{"formula": "HfSnTe4", "sg": "#36", "xc": "r2SCAN+rVV10", "cell volume V [Å³]": 763.9, "number of formula units Z": 4, "volume per atom [Å³]": 31.83}
{"formula": "HfZrN2", "sg": "#187", "xc": "DFT (PBE)", "cell volume V [Å³]": 47.72, "number of formula units Z": 1}
{"formula": "TaNbO4", "sg": "#14", "xc": "RPBE", "cell volume V [Å³]": 146.1, "number of formula units Z": 2}
{"formula": "PtP2", "sg": "#15", "xc": "DFT (PBEsol)", "cell volume V (12 atoms) [Å³]": 197.7}
{"formula": "GdRh2H3", "sg": "#166", "xc": "r2SCAN meta-GGA", "cell volume V (hexagonal axes, 36 atoms) [Å³]": 387.7, "volume per atom [Å³]": 10.77}
{"formula": "BaPbCr2O5", "sg": "Pnma", "xc": "r2SCAN+U", "cell volume V (36 atoms) [Å³]": 469.4, "volume per atom [Å³]": 13.04}
{"formula": "RbVBrCl4", "sg": "C2/m", "xc": "r2SCAN+U+rVV10", "cell volume V [Å³]": 929.0, "number of formula units Z": 4, "volume per atom [Å³]": 33.18}
{"formula": "Cd3HgZn2Te6", "sg": "#8", "xc": "DFT (PBE)", "cell volume V (Z = 2) [Å³]": 816.7, "volume per atom [Å³]": 34.03}
{"formula": "ScCuSi", "sg": "#63", "xc": "PET-OMat-S (machine-learned potential)", "cell volume V [Å³]": 191.1, "number of formula units Z": 4}
{"formula": "rock-salt SnTe", "sg": "#225", "xc": "DFT (PBEsol)", "cell volume V [Å³]": 247.6, "number of formula units Z": 4, "volume per atom [Å³]": 30.95}
{"formula": "Al3As2Sb", "sg": "#119", "xc": "DFT (PBEsol)", "cell volume V [Å³]": 299.2, "number of atoms in the cell": 12}
{"formula": "CdGeP2", "sg": "#160", "xc": "PET-MAD-S 1.6 (machine-learned potential)", "cell volume V (hexagonal axes, Z = 3) [Å³]": 278.4}